formula	symmetry	system	lab value	functional	remark	result
ordered Nb0.75Ta0.25Ti	No. 123	-	-	LDA (VWN)	-	density of states N(E) averaged over approximately EF ± 0.2 eV 1.964 states/eV per atom
Mn8N	I4/mmm	-	-	r2SCAN + spin-orbit coupling	-	magnetocrystalline anisotropy constant -0.091 MJ/m³
BaSbAs2	C2/m	-	-	r2SCAN+rVV10	-	atomic volume 29.6 Å³/atom
Bi2Ge2Te5	No. 160	T = 300 K	-	r2SCAN+rVV10	-	κL ∥ a (within one 100 nm grain) 1.6 W m⁻¹ K⁻¹; b-axis κph within one 100 nm crystallite 1.6 W m⁻¹ K⁻¹; lattice thermal conductivity κL of an individual 100 nm crystallite along the c axis 0.23 W m⁻¹ K⁻¹
PdScAs	No. 186	-	-	DFT-r2SCAN	-	Sc 3d orbital occupancy per atom 1.8; Sc 3d-band center vs. EF (occupied states) -3.14 eV; Pd 4d orbital occupancy per atom 9.2; Pd 4d-band center vs. EF (occupied states) -4.13 eV; As 4s orbital occupancy per atom 1.6; As 4s-band center vs. EF (occupied states) -12.40 eV
amorphous SiBC:H (30 at.% Si, 6 at.% B, 50 at.% C and 14 at.% H, 2.695 g/cc)	-	-	-	r2SCAN with HSE06's shift	a learned potential made the glass; this method failed a lab check: refractive index	index of refraction (n) for 633 nm light 2.735
Th3MgC	Pm-3m	-	-	DFT-r2SCAN	-	bulk modulus K 79 GPa
RbAgO (100) with an AlAs (110) overlayer	-	-	-	r2SCAN+rVV10	-	work of separation per unit area 0.90 J m⁻²; shortest film–substrate distance 1.75 angstrom; interfacial dipole 2.73 eV
olivine-type MgCaGeO4	-	-	-	perturbation theory (r2SCAN)	-	high-frequency dielectric constant used as input to AMSET 3.0
Mn3NiCl8	No. 21	-	-	r2SCAN+U	-	E above hull 29 meV atom⁻¹; mass per unit volume 3.05 g/cc
RbYS2	R-3m	F on S's site	-	DFT-HSE06	-	transition level ε(+/0) measured from the VBM 3.20 eV; transition level ε(+/0) measured down from the CBM 0.07 eV
AgFr2Cl5	No. 123	-	-	DFT-HSE06	doubtful: it relaxed to a cell whose proportions differ from the given one's by over 8%	C33 24.11 GPa; C44 2.64 GPa; ν_VRH 0.309; isotropic aggregate VP 1.944 km s⁻¹; aggregate shear-wave velocity VS 1.023 km s⁻¹; elastic-constant Debye temperature TD 101.8 K
InIrP6	No. 201	-	-	DFT-r2SCAN	-	bulk modulus K 121 GPa
NaCuTiS3	Pnma	-	-	r2SCAN + spin-orbit coupling	The undoped crystal's own electrons and holes change the coefficient by 10 μV/K or more up to 10¹⁸ per cm³ at 300 K, up to 10²⁰ at 600 K and up to 10²⁰ at 900 K, and the second set's often at heavier doping and lower temperature too. Those values hang on the gap, and on giving electrons and holes the same relaxation time. r2SCAN usually makes a gap too narrow. HSE06 gives these bands a gap of 0.96 eV	ratio of a-axis electrical conductivity to relaxation time at 300 K without doping 0.0025 ×10¹⁸ per Ω m s; ratio of a-axis electrical conductivity to relaxation time at 600 K without doping 0.056 ×10¹⁸ per Ω m s; ratio of a-axis electrical conductivity to relaxation time at 900 K without doping 0.15 ×10¹⁸ per Ω m s; undoped conductivity σ along lattice vector b divided by scattering time τ at 300 K 0.052 ×10¹⁸ per Ω m s; undoped conductivity σ along lattice vector b divided by scattering time τ at 600 K 1.9 ×10¹⁸ per Ω m s; undoped conductivity σ along lattice vector b divided by scattering time τ at 900 K 6.8 ×10¹⁸ per Ω m s
Ag8GaAl2	C2/m	-	-	DFT-r2SCAN	-	Ag-4d N(EF) per eV per Ag atom 0.053; Ga-4s N(EF) per eV per Ga atom 0.083; Ga-4p N(EF) per eV per Ga atom 0.60; Al-3p N(EF) per eV per Al atom 0.45
MoU3Cs2O12	No. 166	-	-	r2SCAN+U shifted to the HSE06 gap	-	computed E_onset − Eg 0.60 eV; lowest photon energy with direct absorption coefficient α_dir ≥ 10 μm⁻¹ 2.24 eV; absorption coefficient at 589 nm from direct transitions 3.8 per μm; ideal solar cell efficiency for a 0.5 μm thick absorber with direct absorption only 16.8 %
Ge3Se2Te	No. 10	-	-	PET-OMAD-S (machine-learned potential)	without LO-TO splitting	highest Γ-point phonon frequency 184 1/cm
Cs3TbEr2S6	C2/m	-	-	r2SCAN+rVV10	-	NN Er–S separation 2.74 angstrom; NN Tb–S separation 2.77 angstrom; NN Cs–S separation 3.44 angstrom
NbTaSi3C5	No. 156	-	-	DFT-HSE06	-	atomic volume 11.8 Å³/atom
Mg3NF3	Pm-3m	-	-	DFT-r2SCAN	-	one-dimensional rms displacement of Mg atoms at 298 K 0.072 angstrom; one-dimensional rms displacement of N atoms at 298 K 0.062 angstrom; one-dimensional rms displacement of F atoms at 298 K 0.090 angstrom
Zn3CdMg2S6	No. 156	-	-	DFT-r2SCAN	without LO-TO splitting	highest Γ-point phonon frequency 411 1/cm
Ni4ZrSc3	No. 166	-	-	DFT-r2SCAN	-	principal EFG component Vzz at the Zr site 0.49 ×10²¹ V/m²; Zr quadrupolar asymmetry parameter ηQ 0.00; Zr quadrupolar coupling magnitude 2.10 MHz; highest-frequency Zr NQR line 0.629 MHz
Ba2SrMgIn2	Pmc21	-	-	DFT-r2SCAN	-	principal EFG component Vzz at the Sr site 3.77 ×10²¹ V/m²; Sr quadrupolar asymmetry parameter ηQ 0.16; Sr quadrupolar coupling magnitude 27.8 MHz; highest-frequency Sr NQR line 4.63 MHz; principal EFG component Vzz at the Mg site -0.56 ×10²¹ V/m²; Mg quadrupolar asymmetry parameter ηQ 0.53
orthorhombic TeF6	-	-	TeF6 (phase not stated): density 4.009 g/cm³ (82 K, solid at -191 C)	r2SCAN+rVV10	-	shear modulus 9.3 GPa; Young's modulus of elasticity 22.7 GPa; Poisson's ratio 0.23; mass per unit volume 4.17 g/cc; B 13.8 GPa; universal anisotropic index 0.24